{"compound": "NASICON-type BaZr4(PO4)6", "method": "r2SCAN", "number of 2p electrons per oxygen atom in filled states": 5.0, "normalized first moment of the occupied O 2p projected density of states about the VBM [eV]": -2.53}
{"compound": "monoclinic BaCaLa2Te4", "space_group": "#10", "method": "r2SCAN+rVV10", "number of 5p electrons per barium atom in filled states": 6.0, "occupied Ba 5p band centre relative to EF [eV]": -14.46, "number of 5d electrons per lanthanum atom in filled states": 2.2, "number of 4f electrons per lanthanum atom in filled states": 0.2, "occupied La 4f band centre relative to EF [eV]": -2.43, "number of 5s electrons per tellurium atom in filled states": 1.7}
{"compound": "tetragonal V2Fe2Co2GeSi", "space_group": "#115", "method": "r2SCAN", "number of 4s electrons per germanium atom in filled states": 1.4, "occupied Ge 4s band centre relative to EF [eV]": -10.47, "number of 4p electrons per germanium atom in filled states": 3.3, "occupied Ge 4p band centre relative to EF [eV]": -4.81, "number of 3p electrons per silicon atom in filled states": 3.2, "occupied Si 3p band centre relative to EF [eV]": -4.74}
{"compound": "monoclinic BaSrLuBiO6", "space_group": "#7", "method": "r2SCAN", "number of 6s electrons per bismuth atom in filled states": 1.0, "normalized first moment of the occupied Bi 6s projected density of states about the VBM [eV]": -8.42, "number of 6p electrons per bismuth atom in filled states": 1.1, "normalized first moment of the occupied Bi 6p projected density of states about the VBM [eV]": -3.82, "number of 2p electrons per oxygen atom in filled states": 5.1, "normalized first moment of the occupied O 2p projected density of states about the VBM [eV]": -1.60}
{"compound": "ThVO4Cl", "space_group": "C2/m", "method": "r2SCAN", "number of 2p electrons per oxygen atom in filled states": 4.7, "normalized first moment of the occupied O 2p projected density of states about the VBM [eV]": -2.42, "number of 3p electrons per chlorine atom in filled states": 5.4, "normalized first moment of the occupied Cl 3p projected density of states about the VBM [eV]": -0.97}
{"compound": "cubic ScTiIrZn", "space_group": "#216", "method": "r2SCAN", "number of 3d electrons per scandium atom in filled states": 2.0, "occupied Sc 3d band centre relative to EF [eV]": -2.59, "number of 3d electrons per titanium atom in filled states": 3.0, "occupied Ti 3d band centre relative to EF [eV]": -1.99, "number of 5d electrons per iridium atom in filled states": 8.0, "occupied Ir 5d band centre relative to EF [eV]": -3.29}
{"compound": "monoclinic Sc4BiSb2Te", "space_group": "#10", "method": "r2SCAN+rVV10", "number of 5p electrons per tellurium atom in filled states": 4.7, "occupied Te 5p band centre relative to EF [eV]": -4.25}
{"compound": "monoclinic ScRe2O6", "space_group": "#14", "method": "r2SCAN", "number of 3d electrons per scandium atom in filled states": 1.1, "occupied Sc 3d band centre relative to EF [eV]": -5.18, "number of 5d electrons per rhenium atom in filled states": 4.5, "occupied Re 5d band centre relative to EF [eV]": -5.21, "number of 2p electrons per oxygen atom in filled states": 4.9, "occupied O 2p band centre relative to EF [eV]": -5.55}
{"compound": "monoclinic Ba3SeS2", "space_group": "#15", "method": "r2SCAN+rVV10", "number of 5p electrons per barium atom in filled states": 6.0, "normalized first moment of the occupied Ba 5p projected density of states about the VBM [eV]": -11.70, "number of 4p electrons per selenium atom in filled states": 5.5, "normalized first moment of the occupied Se 4p projected density of states about the VBM [eV]": -0.72, "number of 3p electrons per sulfur atom in filled states": 5.5, "normalized first moment of the occupied S 3p projected density of states about the VBM [eV]": -0.86}
{"compound": "hexagonal CaTa4S8", "space_group": "#194", "method": "r2SCAN", "number of 5d electrons per tantalum atom in filled states": 3.9, "number of 3p electrons per sulfur atom in filled states": 4.6, "occupied S 3p band centre relative to EF [eV]": -3.72}
{"compound": "WRh2Pt4", "space_group": "C2/m", "method": "r2SCAN", "number of 5d electrons per tungsten atom in filled states": 4.7, "occupied W 5d band centre relative to EF [eV]": -3.65, "number of 4d electrons per rhodium atom in filled states": 8.2, "occupied Rh 4d band centre relative to EF [eV]": -3.03, "number of 5d electrons per platinum atom in filled states": 8.9, "occupied Pt 5d band centre relative to EF [eV]": -3.82}
{"compound": "monoclinic Ca3Ir4In7", "space_group": "#12", "method": "r2SCAN", "number of 5d electrons per iridium atom in filled states": 8.3, "occupied Ir 5d band centre relative to EF [eV]": -2.15, "number of 5s electrons per indium atom in filled states": 1.2, "occupied In 5s band centre relative to EF [eV]": -5.92, "number of 5p electrons per indium atom in filled states": 2.2, "occupied In 5p band centre relative to EF [eV]": -3.22}